With r2SCAN+rVV10, we obtain for In4CdAs4Se (space group R3m) a unit cell volume (hexagonal axes, 30 atoms) of 847.2 Å³.
Calculations on LaBaOF3 (space group P4/nmm) with r²SCAN yield a cell volume of 213.0 Å³ and a number of atoms in the cell of 12.
With r²SCAN, we obtain for Cr3Ti3Si5 (space group C2/m) a unit cell volume of 581.7 Å³, a number of formula units Z of 4 and a volume per atom of 13.22 Å³.
Calculations on WCu16Lu15O48 (space group Cm) with r2SCAN+U yield a unit cell volume of 1730 Å³ and a number of atoms in the cell of 160.
With GGA-PBE, we obtain for WN (space group P63mc) a unit cell volume of 47.10 Å³ and a number of formula units Z of 2.
Calculations on BiAg2Pd3 (space group Cmmm) with optB88-vdW yield a unit cell volume of 216.6 Å³ and a number of atoms in the cell of 12.
Calculations on Cu4In (space group P-6m2) with GGA-PBEsol yield a unit cell volume of 137.4 Å³ and a number of formula units Z of 2.
Calculations on o-trizirconium tetranitride with r²SCAN yield a conventional cell volume (28 atoms) of 330.7 Å³.
With HSE06+D3, we obtain for GaCs6Sb3 (space group P2_1/m) a unit-cell volume (Z = 2) of 821.4 Å³.
Calculations on PbCu2GeCl6 (space group R-3) with GGA-PBEsol yield a conventional cell volume (hexagonal axes) of 747.2 Å³ and a number of formula units Z of 3.
Calculations on WTeI (space group F-43m) with r2SCAN+rVV10 yield a unit-cell volume (Z = 16) of 1296 Å³.
Calculations on Bi2EuLi3S6 (space group C2/m) with GGA-PBEsol yield a conventional cell volume of 495.4 Å³ and a number of formula units Z of 2.